Calculated properties

PBEsol+DMFT predicts that Pd6In2SnSb (space group P-6m2) (fixed Ni6In2SnSb cell) has a linear specific heat coefficient γ of 8.45 mJ/(mol K²).

r2SCAN meta-GGA gives AgGa8Al2 (space group P4/mmm) a hull distance of 129 meV atom⁻¹, an E_coh per atom of 2.86 eV atom⁻¹, a N(EF) of 0.35 per eV per atom, a γ_bare of 9.0 mJ/(mol K²) and a density ρ of 6.11 g/cm³.

r2SCAN meta-GGA predicts that Zr5Co2Ir (space group I4/mcm) has a hull distance of 66 meV atom⁻¹, an E_coh per atom of 6.01 eV atom⁻¹, a N(EF) of 0.88 per eV per atom, a γ_bare of 16.56 mJ/(mol K²), a density ρ of 8.64 g/cm³ and a heat of formation with spin-orbit effects included of -0.384 eV atom⁻¹.

r2SCAN+U gives ZnNiF4 (space group Cmmm) a phonon entropy Sph(50 K) of 7.8 J/(mol K), a phonon entropy Sph(100 K) of 33.6 J/(mol K), a phonon entropy Sph(200 K) of 91.8 J/(mol K), a phonon entropy Sph(298 K) of 139.2 J/(mol K), a phonon entropy Sph(600 K) of 234.6 J/(mol K) and a phonon entropy Sph(1000 K) of 309.0 J/(mol K).

r2SCAN+rVV10 gives Rb2AgVSe4 (space group Fddd) a phonon entropy Sph(50 K) of 73.6 J/(mol K), a phonon entropy Sph(100 K) of 160.0 J/(mol K), a phonon entropy Sph(200 K) of 274.4 J/(mol K), a phonon entropy Sph(298 K) of 348.8 J/(mol K), a phonon entropy Sph(600 K) of 484.0 J/(mol K) and a phonon entropy Sph(1000 K) of 585.6 J/(mol K).

r2SCAN meta-GGA predicts that Sr2Pt3Zn4Sn (space group P-4m2) has a hull distance of 59 meV atom⁻¹, an E_coh per atom of 3.64 eV atom⁻¹, a N(EF) of 0.30 per eV per atom, a γ_bare of 7.1 mJ/(mol K²), a density ρ of 9.34 g/cm³ and a heat of formation with spin-orbit effects included of -0.637 eV atom⁻¹.

r2SCAN+rVV10 gives amorphous Al-Ta-Ti-O (cation ratio Al:Ta:Ti = 70:24:6) (remark: a learned potential made the glass) a S_vib(300 K) of 1.84 k_B per atom and an E_ZPE of 84.8 meV atom⁻¹.

r2SCAN meta-GGA predicts that Zr5GaBi3 (space group P6_3/mcm) has a hull distance of 0.0 meV atom⁻¹, an E_coh per atom of 4.82 eV atom⁻¹, a N(EF) of 0.40 per eV per atom, a γ_bare of 8.55 mJ/(mol K²), a density ρ of 9.55 g/cm³ and a heat of formation with spin-orbit effects included of -0.553 eV atom⁻¹.

r2SCAN meta-GGA predicts that Pb3P4O13 (space group P-1) has a phonon entropy Sph(50 K) of 62 J/(mol K), a phonon entropy Sph(100 K) of 156 J/(mol K), a phonon entropy Sph(200 K) of 312 J/(mol K), a phonon entropy Sph(298 K) of 434 J/(mol K), a phonon entropy Sph(600 K) of 706 J/(mol K) and a phonon entropy Sph(1000 K) of 938 J/(mol K).

PBEsol+DMFT predicts that HfTiWPd (space group P4mm) has a linear specific heat coefficient γ of 6.764 mJ/(mol K²).

r2SCAN+U predicts that Sr3Mn2TcO9 (space group P-3m1) has a hull distance of 11 meV atom⁻¹, a N(EF) of 0.29 per eV per atom, a γ_bare of 10.2 mJ/(mol K²) and a density ρ of 5.75 g/cm³.

r2SCAN meta-GGA predicts that AgMg2InS4 (space group I-42m) has a CV at 50 K of 53.6 J/(mol K), a CV at 100 K of 104.0 J/(mol K), a CV at 200 K of 160.0 J/(mol K), a CV at 298 K of 180.0 J/(mol K), a CV at 600 K of 194.4 J/(mol K) and a CV at 1000 K of 197.6 J/(mol K).

r2SCAN meta-GGA gives SrPtAuSn2 (space group P4/nmm) a hull distance of 0.0 meV atom⁻¹, an E_coh per atom of 4.23 eV atom⁻¹, a N(EF) of 0.39 per eV per atom, a γ_bare of 4.60 mJ/(mol K²), a density ρ of 9.92 g/cm³ and a heat of formation with spin-orbit effects included of -0.738 eV atom⁻¹.

PBEsol+DMFT gives NbGa (space group Cmcm) a linear specific heat coefficient γ of 1.290 mJ/(mol K²).

r2SCAN meta-GGA gives LaScMg2Ag4 (space group R-3m) a hull distance of 25 meV atom⁻¹, an E_coh per atom of 3.10 eV atom⁻¹, a N(EF) of 0.78 per eV per atom, a γ_bare of 14.64 mJ/(mol K²) and a density ρ of 6.41 g/cm³.

r2SCAN+rVV10 gives Cs2KAg2Br7 (space group I4/mmm) a hull distance of 31 meV atom⁻¹, an E_coh per atom of 2.82 eV atom⁻¹, a N(EF) of 0.18 per eV per atom, a γ_bare of 5.0 mJ/(mol K²) and a density ρ of 4.51 g/cm³.